Calculations on 4H-SiC, doped with 10^18 cm⁻³ Be, grown at 1925 °C with anion share 1 with VASP (PBEsol with hybrid band edges) yield a thermal ionisation energy of the acceptor of 0.608 eV and a supersaturation expressed as a chemical potential difference of -0.0794 eV.